DFT results

compound, symmetry, system, theory, remark, solution energy E_sol (elemental solute reference) [eV]
orthorhombic SrRuO3, -, Hf at infinite dilution, r²SCAN, it replaces Ru; with a chemical potential of -1.27 eV for the replaced atom, -9.24
zinc-blende HgTe, -, Mg at infinite dilution, r²SCAN+rVV10, it replaces Hg; with a chemical potential of -0.32 eV for the replaced atom, -1.95
Ti7TaN8, #225, Pd at infinite dilution, r²SCAN, it replaces Ta; with a chemical potential of -1.56 eV for the replaced atom, 2.81